Computed values

Formula	Symmetry	Theory	Result
zinc blende GaP	-	PET-OMat-S (machine-learned potential)	conventional cell volume 166.9 Å³; number of atoms in the cell 8
HfZr₂Pt₄Bi₄	Fmm2, no. 42	r2SCAN meta-GGA	unit cell volume (44 atoms) 1081 Å³
ZnAg2Sn	Fm-3m	DFT (PBE)	unit cell volume (Z = 4) 312.1 Å³
GaBNP	P-6m2	r2SCAN+D3(BJ)	unit cell volume (4 atoms) 66.04 Å³